Simulation summary

r2SCAN run on Y2ScZr3N6 (space group C2/m) finished: elastic constant (C11) = 432 GPa, elastic constant (C12) = 111 GPa, elastic constant (C13) = 121 GPa, elastic constant (C22) = 430 GPa, elastic constant (C23) = 122 GPa, elastic constant (C33) = 419 GPa
r2SCAN run on SrPb3 (space group Pm-3m) finished: formation energy = -0.45 eV/atom
r2SCAN shifted to the HSE06 gap run on K2BaCd2H8 (space group R-3m) finished: refractive index at long wavelengths = 1.87, electronic permittivity = 3.51, refractive index at 589 nm = 1.94, birefringence at long wavelengths = 0.026, birefringence at 589 nm = 0.037, Abbe number = 18
PBEsol run on SrLa2Si2S2 (space group R-3m), (01-15) surface finished: work function = 3.40 eV